Simulation summary

FeCo7 (Fm-3m, no. 225)
functional: PBEsol, quasi-harmonic to first order, at constant pressure, with the electrons' part, if any
isobaric heat capacity Cp at 300 K (PBEsol): 192.8 J/(mol K)

Ba2NiUO6 (Fm-3m, no. 225)
functional: PBEsol, quasi-harmonic to first order, at constant pressure, with the electrons' part, if any
isobaric heat capacity Cp at 300 K (PBEsol): 216 J/(mol K)

Co (Fm-3m)
functional: PBEsol, quasi-harmonic to first order, at constant pressure, with the electrons' part, if any
isobaric heat capacity Cp at 300 K (PBEsol): 24.2 J/(mol K)
lab value: Co (P63/mmc): heat capacity = 25.6 J/(mol K) (273 to 373 K)

Ag2SiS3 (P21/c)
functional: PBEsol, quasi-harmonic to first order, at constant pressure, with the electrons' part, if any
isobaric heat capacity Cp at 300 K (PBEsol): 135.6 J/(mol K)

U2RhC2 (I4/mmm, no. 139)
functional: PBEsol, quasi-harmonic to first order, at constant pressure, with the electrons' part, if any
isobaric heat capacity Cp at 300 K (PBEsol): 112.0 J/(mol K)

MoCoSi (Pnma, no. 62)
functional: PBEsol, quasi-harmonic to first order, at constant pressure, with the electrons' part, if any
isobaric heat capacity Cp at 300 K (PBEsol): 66.9 J/(mol K)

Ti3V2Si3 (P6_3/mcm, no. 193)
functional: PBEsol, quasi-harmonic to first order, at constant pressure, with the electrons' part, if any
isobaric heat capacity Cp at 300 K (PBEsol): 176.8 J/(mol K)

NiCu2Zn (P4/mmm)
functional: PBEsol, quasi-harmonic to first order, at constant pressure, with the electrons' part, if any
isobaric heat capacity Cp at 300 K (PBEsol): 96.8 J/(mol K)